{"compound": "Pb4Cu4TeSSe4", "space_group": "#2", "system": "-2.4% biaxial strain in the (100) plane", "method": "DFT (r2SCAN)", "unit-cell parameter a [angstrom]": 6.740, "cell length b [angstrom]": 7.220, "c-axis length [angstrom]": 7.963, "crystal density [g/cc]": 7.886, "average distance from each atom to its closest neighbor [angstrom]": 2.573, "shortest Te–neighbor distance in the first coordination shell [angstrom]": 2.671}